First-principles data

La2Pd4AuGe3 (space group P-4m2) by r2SCAN -> 5d orbital population per La atom (occupied states) 2.0, centre of gravity of the occupied La 5d states with respect to the Fermi energy -2.58 eV, 4f orbital population per La atom (occupied states) 0.2, centre of gravity of the occupied La 4f states with respect to the Fermi energy -2.01 eV, 4d orbital population per Pd atom (occupied states) 9.3, centre of gravity of the occupied Pd 4d states with respect to the Fermi energy -3.43 eV
Cu(OH)F (space group P21/c) by r2SCAN+U+rVV10 -> largest local spin moment inside an integration sphere 0.76 μB, energy of the lowest competing magnetic order relative to the lowest altermagnetic order -1.5 meV per magnetic atom
SrVO3 (space group Cmcm) by r2SCAN+U -> mass density 3.39 g/cc
HfCuZn2 (space group Cmcm) by r2SCAN -> mean Bader charge on hafnium atoms 1.53 e, mean Bader charge on copper atoms -0.80 e, mean Bader charge on zinc atoms -0.37 e
BaSnN2 (space group R-3m) by r2SCAN -> mass density 7.41 g/cc, energy above the convex hull of competing phases 322 meV/atom, E_coh per atom 3.92 eV per atom
Y2Au6Ga (space group P-3m1) by r2SCAN -> absorption cross section per unit volume of a small sphere in water from 400 to 700 nm 27 μm²/μm³, absorption cross section per unit volume of a small sphere in water from 700 to 1350 nm 3.6 μm²/μm³
Ba2IrSnN (space group P4/mmm) by r2SCAN+rVV10 -> reflectance at 450 nm 38 %, reflectance at 550 nm 48 %, reflectance at 633 nm 48 %, reflectance at 650 nm 50 %
La3YFe4O12 (space group Pm) by r2SCAN+U -> 5d orbital population per La atom (occupied states) 1.2, centre of gravity of the occupied La 5d states with respect to the top of the valence band -2.99 eV, 4f orbital population per La atom (occupied states) 0.2, centre of gravity of the occupied La 4f states with respect to the top of the valence band -2.05 eV, 4d orbital population per Y atom (occupied states) 1.1, centre of gravity of the occupied Y 4d states with respect to the top of the valence band -2.94 eV
amorphous Ta35La34Hf31 oxide by r2SCAN+rVV10 (remark: a learned potential made the glass) -> high-frequency relative permittivity (ε_∞) 4.22, static dielectric constant 20.7
Ba8As5H (space group I-4) by HSE06 -> computed direct gap E_g^dir 1.85 eV, computed SOC-corrected band gap 1.76 eV
Ni3CoTe8 (space group C2/m) by r2SCAN+rVV10 -> 5p orbital population per Te atom (occupied states) 4.2, centre of gravity of the occupied Te 5p states with respect to the Fermi energy -3.60 eV
Zn3CdTe4 (space group P-43m) by bond-order (force field) -> E_mix (ref. CdTe and ZnTe, both F-43m) 3.573 meV/atom
Ba2In2O5 (space group Ima2), Ba vacancy defect by r2SCAN with HSE06 band edges (remark: further charges may be stable) -> (-1/-2) thermodynamic transition level above the valence band edge 0.63 eV, (-1/-2) thermodynamic transition level below the conduction band edge 1.55 eV
Co3Pt2Ga8 (space group Cmmm) by r2SCAN -> magnetic moment per atom 0.00 μB per atom
Cs2AgNbS4 (space group Fddd), T/K = 300 by r2SCAN+rVV10 -> third- to second-order force ratio F_3/F_2 in percent at classical thermal displacements 20, percent 4-phonon contribution to τ⁻¹ of heat-carrying phonons 24, wave-like tunneling share of κ_L in percent 22
ScZr2Se (space group Cmcm) by r2SCAN -> scandium 3d density of states at the Fermi energy per eV per scandium atom 0.60, zirconium 4d density of states at the Fermi energy per eV per zirconium atom 0.65, selenium 4p density of states at the Fermi energy per eV per selenium atom 0.056